DFT results

With r2SCANh, we obtain for a neutral Se vacancy in Mg2SiSe4 (Pnma) a change of the net moment by a vacancy of 0.00 μB.
Calculations on a neutral N-site vacancy (V_N) in Al1 N4 Ti3 (No. 221) with DFT-r2SCAN yield a change of the net moment by a vacancy of 0.00 μB.
With DFT-r2SCAN, we obtain for a neutral O-site vacancy (V_O) in ordered PbZr0.25Ti0.75O3 (No. 107) a change of the net moment by a vacancy of 0.00 μB.
With r2SCAN+U, we obtain for a neutral O-site vacancy (v_O) in nickel metavanadate (No. 15) a change of the net moment by a vacancy of 0.00 μB.
Calculations on a neutral S vacancy in SmPd3S4 (Pm-3n) with DFT-r2SCAN (remark: 4f moments left out) yield a change of the net moment by a vacancy of 0.00 μB.
Calculations on a neutral S vacancy in BiOS (I4/mmm) with r2SCAN+D4 yield a change of the net moment by a vacancy of 0.00 μB.
Calculations on a neutral O-site vacancy (V_O) in strontium dialuminate (No. 15) with DFT-r2SCAN yield a change of the net moment by a vacancy of 0.00 μB.
Calculations on a neutral S-site vacancy (V_S) in Hf9 S1 W4 (No. 194) with DFT-r2SCAN yield a change of the net moment by a vacancy of 0.00 μB.
With DFT-r2SCAN, we obtain for a neutral O-site vacancy (V_O) in Ge1 Li1 O4 Sc1 (No. 91) a change of the net moment by a vacancy of 0.00 μB.
With DFT-r2SCAN, we obtain for a neutral Mg-site vacancy (V_Mg) in Ca1 Mg1 O6 Pb2 (No. 146) a change of the net moment by a vacancy of 0.00 μB.
Calculations on a neutral Se-site vacancy (V_Se) in In1 Sb1 Se1 (No. 164) with r2SCAN+rVV10 yield a change of the net moment by a vacancy of 0.00 μB.
Calculations on a neutral O-site vacancy (V_O) in Cu1 Na4 O6 Te1 (No. 13) with DFT-r2SCAN yield a change of the net moment by a vacancy of 0.00 μB.
Calculations on a neutral Se-site vacancy (V_Se) in Ra3 Se1 Si3 Sn1 (No. 12) with r2SCAN+rVV10 yield a change of the net moment by a vacancy of 0.00 μB.